Simulation summary

Be2Li3NaS4 (Cm) by HISS => unit cell volume 312.4 Å³, number of formula units Z 2
PuPbRb2S4 (P2/m) by r2SCAN+rVV10 => volume of the unit cell (8 atoms) 229.7 Å³
SnNbBa2O6 (P4/mmm) by r²SCAN => cell volume 141.1 Å³, number of formula units Z 1
Co3Mn2La (P6/mmm) by MACE-MPA-0 (machine-learned potential) => conventional cell volume 91.47 Å³, number of formula units Z 1
BiSbI6 (R3) by MACE-MPA-0+D3(BJ) (machine-learned potential) => cell volume (hexagonal axes, 24 atoms) 979.9 Å³
CuLiNaPS4 (I-4) by r2SCAN+D3(BJ) => cell volume 304.7 Å³, number of atoms in the cell 16
GaAgSTe (I2_12_12_1) by r²SCAN => conventional cell volume 411.0 Å³, number of formula units Z 4
Th7B2C3 (P2/m) by r²SCAN => unit-cell volume 263.0 Å³, number of formula units Z 1, volume per atom 21.92 Å³
HgZnCu4Ge2S2Se6 (Cm) by GGA-PBEsol => unit-cell volume 681.0 Å³, number of formula units Z 2
In3PtZr4 (P4/mmm) by r²SCAN => cell volume V 168.1 Å³, number of atoms in the cell 8
PtTiSi (Pnma) by PET-MAD-S 1.6+D3(BJ) (machine-learned potential) => cell volume (Z = 4) 174.4 Å³
discandium carbide (Fd-3m) by r2SCAN+SOC => cell volume (Z = 16) 848.4 Å³
Zn3Hg2Se3Te2 (Cm) by HSE => cell volume V 554.9 Å³, number of formula units Z 2
Ga3Al3TeSe2S3 (P31m) by rVV10 => volume of the conventional unit cell (Z = 1) 300.1 Å³
Ba2LaTaO6 (R-3) by PET-OMAD-S (machine-learned potential) => unit cell volume (hexagonal axes) 483.9 Å³, number of formula units Z 3
GaAl3Sb4 (P-43m) by r²SCAN => conventional cell volume 234.0 Å³, number of atoms in the cell 8
ScPd5Sb (P4/mmm) by r²SCAN => cell volume (7 atoms) 120.0 Å³
Ta2LiB6 (P6/mmm) by GGA-PBE => cell volume (Z = 1) 80.19 Å³, volume per atom 8.910 Å³
Bi2ZnCa2 (Pmma) by r²SCAN => unit cell volume (10 atoms) 297.5 Å³
face-centered cubic aluminium by BEEF-vdW => unit cell volume (4 atoms) 65.07 Å³
H3InNF3 (Aem2) by SevenNet-l3i5 (machine-learned potential) => conventional cell volume 376.9 Å³, number of atoms in the cell 32, volume per atom 11.78 Å³
Sn4Zn4PNAs6 (P1) by GGA-PBEsol => unit cell volume (16 atoms) 366.6 Å³
Ba4BiTe2Br (I4/mmm) by r²SCAN => volume of the conventional unit cell (Z = 2) 700.1 Å³
β′-AlNi2Ti by GGA-PBEsol => conventional cell volume (16 atoms) 197.8 Å³